r2SCAN+rVV10 run on ordered Mo0.5W0.5Se1.5Te0.5 (P3m1) finished: average volume per atom = 21.8 A^3/atom
DFT (r2SCAN) run on Ni2PdFeB2 (Fmm2) (remark: not the ground state) finished: average volume per atom = 9.6 A^3/atom